Calculated properties

[MACE-MPA-0 (machine-learned potential)] tetragonal La3ZnN in P4/mmm: unit cell volume (5 atoms) = 124.3 Å³